Calculated properties

Q: What does PET-OMat-S (machine-learned potential) give for Pt₃Hf₂Ca in #123?
A: The Voigt–Reuss–Hill shear modulus is 37.03 GPa, the modulus of elasticity (Hill average) is 100.7 GPa, the elastic modulus C11 is 156.9 GPa, the elastic modulus C12 is 109.0 GPa, the elastic modulus C13 is 86.07 GPa and the elastic modulus C33 is 195.4 GPa.